Simulation summary

Within r2SCAN, WC-type molybdenum mononitride is found to have a highest mode slope of 2.5 cm-1/GPa, a highest mode Gruneisen parameter of 1.82, a least Gruneisen parameter of modes from 50 cm-1 of 1.82 and a bulk modulus of 367 GPa. Experiment gives MoN (δ, hexagonal) a bulk modulus of 345 GPa.